orthorhombic Sc2PSe (Pmmn) | PET-MAD-S 1.6 (machine-learned potential) | unit-cell volume: 157.1 Å³ | number of formula units Z: 2
monoclinic In4Al3P6Bi (Cm) | LDA | cell volume: 666.7 Å³ | number of atoms in the cell: 28
cubic PtCuGaZn (F-43m) | mBEEF | cell volume: 216.2 Å³ | number of atoms in the cell: 16
HfSnO4 (P21/c) | r2SCAN | unit cell volume (12 atoms): 147.6 Å³
triclinic C4H5N3O5 (P-1) | r2SCAN+D3(BJ) | conventional cell volume (34 atoms): 318.2 Å³ | volume per atom: 9.360 Å³
tetragonal RbSH (P4/nmm) | r2SCAN+rVV10 | unit cell volume (6 atoms): 136.3 Å³
tetragonal SrCdO2 (P4/mmm) | MACE-MPA-0 (machine-learned potential) | volume of the conventional unit cell: 62.30 Å³ | number of formula units Z: 1 | volume per atom: 15.57 Å³
cubic NbNiGa (F-43m) | HSE06 | conventional cell volume: 184.8 Å³ | number of atoms in the cell: 12 | volume per atom: 15.40 Å³
tetragonal VPd5As (P4/mmm) | PBEsol | conventional cell volume: 105.7 Å³ | number of atoms in the cell: 7 | volume per atom: 15.10 Å³
rhombohedral Al6N5Sb (R3) | vdW-DF2 | unit cell volume (hexagonal axes): 485.5 Å³ | number of atoms in the cell: 36
tetragonal Zr2Pt2AlSb (I-42d) | r2SCAN | volume of the unit cell: 500.2 Å³ | number of atoms in the cell: 24
orthorhombic FeAs2O6 (Pmna) | PBE+U | unit-cell volume (18 atoms): 317.2 Å³
rhombohedral Ca2TeBrCl (R3m) | HSE06+D3 | unit-cell volume (hexagonal axes, 30 atoms): 882.9 Å³
monoclinic CuAgAsP3 (P2_1/c) | r2SCAN+rVV10 | cell volume V: 427.9 Å³ | number of formula units Z: 4 | volume per atom: 17.83 Å³
monoclinic ThCl2F2 (P2_1/m) | r2SCAN+rVV10 | unit cell volume: 196.3 Å³ | number of atoms in the cell: 10 | volume per atom: 19.63 Å³
α-PbO2-type GeO2 (Pbcn) | PET-MAD-S 1.6 (machine-learned potential) | cell volume (12 atoms): 109.6 Å³
tetragonal Fe4Pt (I4/m) | PET-OMat-S (machine-learned potential) | unit cell volume: 126.5 Å³ | number of atoms in the cell: 10 | volume per atom: 12.65 Å³
tetragonal Cd3SnSe4 (I-42m) | mBEEF | unit cell volume (Z = 2): 503.9 Å³ | volume per atom: 31.49 Å³
Ca3C (Cmme) | HISS | cell volume V: 476.4 Å³ | number of atoms in the cell: 16
Al2AsSb (P-4m2) | revPBE | cell volume (4 atoms): 109.3 Å³ | volume per atom: 27.32 Å³
monoclinic Rb2AuInI6 (C2/m) | r2SCAN+rVV10 | conventional cell volume: 817.4 Å³ | number of formula units Z: 2
orthorhombic TaNbN2Br2 (Pmm2) | r2SCAN+rVV10 | cell volume V (6 atoms): 115.3 Å³
In3GaN3As (Pm) | GFN1-xTB (tight binding) | cell volume V (8 atoms): 143.6 Å³
trigonal ZrTaGaC (P3m1) | HSE06 | unit cell volume: 245.2 Å³ | number of atoms in the cell: 16 | volume per atom: 15.32 Å³
HfZrO4 (Pc) | SevenNet-0 (machine-learned potential) | unit cell volume: 138.0 Å³ | number of atoms in the cell: 12
monoclinic In32O47S (C2) | r2SCANh | unit cell volume: 2046 Å³ | number of formula units Z: 2 | volume per atom: 12.79 Å³
monoclinic In2Ga3As5 (Cm) | PBEsol | cell volume V: 496.3 Å³ | number of atoms in the cell: 20
orthorhombic BiGaO3 (Pcca) | SevenNet-0 (machine-learned potential) | unit cell volume (20 atoms): 290.1 Å³
monoclinic BaAgAlGaSn (C2) | PBEsol | unit cell volume (10 atoms): 242.3 Å³
monoclinic NaY(PO4)F (C2/m) | r2SCAN | cell volume (32 atoms): 384.6 Å³ | volume per atom: 12.02 Å³
rhombohedral Ag4Te3 (R-3m) | PET-MAD-S 1.6 (machine-learned potential) | unit-cell volume (hexagonal axes, Z = 3): 523.2 Å³
tetragonal RuPt4 (I4/m) | MACE-MPA-0 (machine-learned potential) | unit-cell volume: 152.2 Å³ | number of formula units Z: 2